DFT results

K2SbF5 in Cmcm
functional: r2SCAN
cell volume: 541.1 Å³
number of formula units Z: 4

AlBP2 in P3m1
functional: LDA
unit cell volume (4 atoms): 61.93 Å³

InGa2Al2P5 in C222
functional: HSE06
conventional cell volume: 854.5 Å³
number of formula units Z: 4

HfPdCuGe2 in I-4m2
functional: r2SCAN
unit cell volume: 159.3 Å³
number of formula units Z: 2

CuGaZn in P4/nmm
functional: PBEsol
unit cell volume (6 atoms): 92.22 Å³
volume per atom: 15.37 Å³

BaSrLi2S2F2 in P4mm
functional: PBEsol
cell volume (8 atoms): 145.8 Å³

Mg4Pt3AuSb4 in P-43m
functional: LDA
cell volume V (12 atoms): 245.6 Å³

Au in Fm-3m
functional: r2SCAN
unit-cell volume: 70.15 Å³
number of atoms in the cell: 4

FeCo3Ni3 in P63/m
functional: MACE-MPA-0 (machine-learned potential)
cell volume V: 155.1 Å³
number of formula units Z: 2

orthorhombic As2O5
functional: BEEF-vdW
volume of the unit cell (28 atoms): 358.4 Å³

Ti3Be7Si2 in C2/m
functional: r2SCAN
unit cell volume (Z = 2): 257.3 Å³
volume per atom: 10.72 Å³

NpP in Fm-3m
functional: r2SCAN
unit cell volume: 185.5 Å³
number of atoms in the cell: 8
volume per atom: 23.19 Å³